compound, space group, functional, remark, total magnetic moment per formula unit [μ_B]
LiBiTe2, R-3m, r²SCAN+D4, -, 0.00
BaPt2P4, I4/mmm, r2SCAN meta-GGA, -, 0.00
BaCuSb, P63/mmc, HSE06 hybrid DFT, -, 0.00
Mn12SiGe3, "Pm-3m, No. 221", DFT (PBEsol), doubtful; another spin order may be lower, 4.12
TiBiTe2, "P-6m2, No. 187", TM, -, 0.36
SrYbAl3O7, "Cmm2, No. 35", r2SCAN meta-GGA, -, 1.00
n = 3 Ruddlesden–Popper Sr4Ti3O10, -, HSE06 hybrid DFT, -, 0.00
Li8GdAg, C2/m, r2SCAN meta-GGA, -, 0.00
ZnAuF3, "Pm-3m, No. 221", DFT (PBE), -, 0.00
MgZn2-type GdRu2, -, DFT-LDA, -, 6.9
Ti5W, "P-62m, No. 189", r2SCAN meta-GGA, -, 0.94
Ca3In2, "P42/mnm, No. 136", r2SCAN meta-GGA, -, 0.43
ThAl4C4, "I4, No. 79", r2SCAN meta-GGA, -, 0.00
CoRh2Sn3, "Amm2, No. 38", r2SCAN meta-GGA, -, 0.00
Mg2TiS4, "Cmmm, No. 65", r2SCAN meta-GGA, -, 0.00
LaGaO3, "Imma, No. 74", r2SCAN meta-GGA, -, 0.00